Crystal & Symmetry & Theory & Result & expt. \\
\hline
trigonal AlIrNiO$_6$ & P$\bar{3}$1c, no. 163 & r2SCAN+U & modulus of rigidity 90.9 GPa; Young's modulus 229 GPa; ν 0.26; theoretical density 6.97 g/cc; bulk modulus B 153 GPa; universal anisotropy index A^U 0.28 & - \\
Ni2Rh2AsP & P4mm & r2SCAN meta-GGA & modulus of rigidity 80.3 GPa; Young's modulus 215 GPa; ν 0.34; theoretical density 9.52 g/cc; bulk modulus B 217 GPa; universal anisotropy index A^U 0.19 & - \\
trigonal calcium metatantalate & P$\bar{3}$1m, no. 162 & r2SCAN meta-GGA & modulus of rigidity 55.4 GPa; Young's modulus 143 GPa; ν 0.29; theoretical density 6.91 g/cc; bulk modulus B 97.8 GPa; universal anisotropy index A^U 1.2 & - \\
Pb3BiTe4 & Pm-3m & r2SCAN+rVV10 & modulus of rigidity 16 GPa; Young's modulus 43 GPa & - \\
rhombohedral NbW$_4$ & R$\bar{3}$m, no. 166 & r2SCAN meta-GGA & modulus of rigidity 132 GPa; Young's modulus 344 GPa & - \\
orthorhombic vanadium dioxide & Pbca, no. 61 & r2SCAN+U & modulus of rigidity 96.5 GPa; Young's modulus 252 GPa & - \\
tetragonal Pt$_5$SiTi & P4/mmm, no. 123 & r2SCAN meta-GGA & modulus of rigidity 104 GPa; Young's modulus 273 GPa; ν 0.31; theoretical density 16.4 g/cc; bulk modulus B 246 GPa; universal anisotropy index A^U 0.23 & - \\
Cu2RhIn & P4/mmm & r2SCAN meta-GGA & modulus of rigidity 67.7 GPa; Young's modulus 178 GPa; ν 0.31; theoretical density 10.1 g/cc; bulk modulus B 159 GPa; universal anisotropy index A^U 0.75 & - \\
orthorhombic Gd$_3$Os & Pnma, no. 62 & r2SCAN meta-GGA & modulus of rigidity 26 GPa; Young's modulus 68 GPa & - \\
triclinic In$_2$Se$_2$Te$_2$Zn & P1, no. 1 & r2SCAN+rVV10 & modulus of rigidity 18.3 GPa; Young's modulus 46.7 GPa; ν 0.27; theoretical density 5.58 g/cc; bulk modulus B 34.2 GPa; universal anisotropy index A^U 1.3 & - \\
monoclinic vanadyl arsenate & C2, no. 5 & r2SCAN+U & modulus of rigidity 40 GPa; Young's modulus 90 GPa & - \\
C15 Fe$_2$Hf & - & r2SCAN meta-GGA & modulus of rigidity 97 GPa; Young's modulus 241 GPa & - \\
Ti4Rh2In5 & P2/m & r2SCAN meta-GGA & modulus of rigidity 55.7 GPa; Young's modulus 143 GPa; ν 0.28; theoretical density 7.83 g/cc; bulk modulus B 107 GPa; universal anisotropy index A^U 0.25 & - \\
orthorhombic CuSn$_2$Sr & Cmcm, no. 63 & r2SCAN+rVV10 & modulus of rigidity 31 GPa; Young's modulus 79 GPa & - \\
YCoB & P4/nmm & r2SCAN+rVV10 & modulus of rigidity 70.9 GPa; Young's modulus 171 GPa; ν 0.21; theoretical density 5.63 g/cc; bulk modulus B 92.1 GPa; universal anisotropy index A^U 0.84 & - \\
tetragonal GaMg$_3$Rh$_4$ & P4/mmm, no. 123 & r2SCAN meta-GGA & modulus of rigidity 77.6 GPa; Young's modulus 198 GPa; ν 0.28; theoretical density 8.04 g/cc; bulk modulus B 147 GPa; universal anisotropy index A^U 0.09 & - \\
tetragonal neodymium oxychloride & P4/nmm, no. 129 & r2SCAN meta-GGA & modulus of rigidity 39.9 GPa; Young's modulus 103 GPa; ν 0.29; theoretical density 5.82 g/cc; bulk modulus B 82.7 GPa; universal anisotropy index A^U 0.51 & - \\
cubic Ag$_3$In$_8$Zn & Pm$\bar{3}$m, no. 221 & r2SCAN meta-GGA & modulus of rigidity 16.7 GPa; Young's modulus 45.3 GPa; ν 0.36; theoretical density 7.55 g/cc; bulk modulus B 52.9 GPa; universal anisotropy index A^U 0.54 & - \\
orthorhombic BaBi$_2$O$_5$ & Cmcm, no. 63 & r2SCAN meta-GGA & modulus of rigidity 26 GPa; Young's modulus 73 GPa & - \\
rhombohedral C$_5$LiO$_2$Ti$_6$ & R$\bar{3}$m, no. 166 & r2SCAN meta-GGA & modulus of rigidity 144 GPa; Young's modulus 352 GPa & - \\
HoPdAl & Pnma & r2SCAN meta-GGA & modulus of rigidity 36.0 GPa; Young's modulus 97.1 GPa; ν 0.35; theoretical density 8.50 g/cc; bulk modulus B 107 GPa; universal anisotropy index A^U 0.69 & - \\
orthorhombic F$_7$RhSn & C222$_1$, no. 20 & r2SCAN meta-GGA & modulus of rigidity 34 GPa; Young's modulus 88 GPa & - \\
Cs4Rb2O & I4/mmm & r2SCAN meta-GGA & modulus of rigidity 2 GPa; Young's modulus 5 GPa & - \\
tetragonal CoIn$_5$Tm & P4/mmm, no. 123 & r2SCAN meta-GGA & modulus of rigidity 40 GPa; Young's modulus 103 GPa & - \\
TiMnGe & P-62m & r2SCAN meta-GGA & modulus of rigidity 75.1 GPa; Young's modulus 185 GPa; ν 0.23; theoretical density 6.36 g/cc; bulk modulus B 114 GPa; universal anisotropy index A^U 0.36 & - \\
orthorhombic AlIn$_2$N$_3$ & Imm2, no. 44 & r2SCAN+rVV10 & modulus of rigidity 74 GPa; Young's modulus 193 GPa & - \\
stannite Cu2HgGeTe4 & I-42m & r2SCAN+rVV10 & modulus of rigidity 22.5 GPa; Young's modulus 59.3 GPa; ν 0.32; theoretical density 6.71 g/cc; bulk modulus B 54.6 GPa; universal anisotropy index A^U 0.86 & density = 6.743 g/cm³ (tetragonal, calculated from X-ray cell) \\
hexagonal B$_{16}$ThY$_7$ & P6/mmm, no. 191 & r2SCAN meta-GGA & modulus of rigidity 149 GPa; Young's modulus 342 GPa & - \\
tetragonal Pt$_2$SnY$_2$ & P4/mbm, no. 127 & r2SCAN meta-GGA & modulus of rigidity 39.3 GPa; Young's modulus 105 GPa; ν 0.34; theoretical density 10.4 g/cc; bulk modulus B 110 GPa; universal anisotropy index A^U 0.32 & - \\
trigonal CBTS & P3$_1$21, no. 152 & r2SCAN meta-GGA & modulus of rigidity 28 GPa; Young's modulus 72 GPa & - \\
rhombohedral CS$_3$Se$_3$Y$_8$ & R$\bar{3}$m, no. 166 & r2SCAN meta-GGA & modulus of rigidity 52.4 GPa; Young's modulus 130 GPa; ν 0.24; theoretical density 5.03 g/cc; bulk modulus B 81.6 GPa; universal anisotropy index A^U 0.60 & - \\
tetragonal CRh$_2$RuY & P4/mmm, no. 123 & r2SCAN meta-GGA & modulus of rigidity 95.3 GPa; Young's modulus 250 GPa; ν 0.31; theoretical density 9.51 g/cc; bulk modulus B 218 GPa; universal anisotropy index A^U 0.43 & - \\